Calculated properties

* Rb4Ac3InO8 (R-3m, no. 166): DFT (r2SCAN) m_e* in the ab plane 0.32 m₀, electron effective mass along the c axis 0.42 m₀